tetragonal Ta₅Si₃, single molybdenum impurity atom | r²SCAN (remark: it replaces Ta; with a chemical potential of -0.94 eV for the replaced atom) | solution energy relative to the elemental solute: -0.46 eV
NiAs-type AuSn, single molybdenum impurity atom | r²SCAN (remark: it replaces Au; with a chemical potential of -0.21 eV for the replaced atom) | solution energy relative to the elemental solute: 1.26 eV
hexagonal PrPdZn (space group P6̄2m, #189), single calcium impurity atom | r²SCAN (remark: it replaces Pr; with a chemical potential of -0.68 eV for the replaced atom) | solution energy relative to the elemental solute: -0.38 eV